Computed values

Within DFT-PBEsol, Li2AgBi (F-43m, no. 216) is found to have a cell volume of 305.2 Å³, a number of formula units Z of 4 and a volume per atom of 19.07 Å³.

Within r2SCAN+rVV10, BaSbS3 (P21/c, no. 14) is found to have a unit cell volume (20 atoms) of 543.6 Å³.

Rb2AgCuF6 (Fm-3m) was studied in DFT-PBE, where its unit-cell volume equals 638.0 Å³ and its number of formula units Z equals 4.

Ta2NbVO10 (Pm, no. 6) was studied in DFT (r2SCAN) (remark: doubtful), where its volume of the unit cell equals 165.6 Å³ and its number of formula units Z equals 1.

Within PET-MAD-S 1.6 (machine-learned potential), Sc2AuAl (P4/mmm, no. 123) is found to have a unit-cell volume of 77.47 Å³ and a number of atoms in the cell of 4.

Within MACE-MPA-0+D3(BJ) (machine-learned potential), NaLiNb2O6 (R3, no. 146) is found to have a unit cell volume (hexagonal axes) of 363.0 Å³ and a number of formula units Z of 3.

Within DFT-PBEsol, titanium (Fddd, no. 70) is found to have a volume of the unit cell of 132.1 Å³ and a number of atoms in the cell of 8.

Within hybrid DFT (HSE06), SrCa5Se6 (C2/m, no. 12) is found to have a unit cell volume of 648.4 Å³ and a number of formula units Z of 2.

Within B1WC, BaAuO2 (C2/m, no. 12) is found to have a volume of the conventional unit cell (Z = 4) of 278.8 Å³ and a volume per atom of 17.43 Å³.

Within SCAN+rVV10, AlInN2 (P-4m2, no. 115) is found to have a volume of the conventional unit cell of 50.71 Å³ and a number of formula units Z of 1.

calcium magnesium metasilicate diopside was studied in DFT (r2SCAN), where its cell volume V equals 439.6 Å³ and its number of formula units Z equals 4.

hcp lanthanum was studied in PET-OMat-S (machine-learned potential), where its volume of the conventional unit cell (2 atoms) equals 75.28 Å³.

Within DFT (r2SCAN), Ca3Ga2O6 (I4/mmm, no. 139) is found to have a unit cell volume (22 atoms) of 268.8 Å³.

Ba4Ga3Pb (Pmm2, no. 25) was studied in DFT-PBEsol, where its volume of the unit cell (Z = 1) equals 282.6 Å³.

Ba2AgInO4 (P4/mmm, no. 123) was studied in SevenNet-0 (machine-learned potential), where its conventional cell volume equals 156.4 Å³ and its number of atoms in the cell equals 8.

Pb2SnTiO6 (P4/mmm, no. 123) was studied in DFT-PBE, where its unit-cell volume equals 132.3 Å³ and its number of formula units Z equals 1.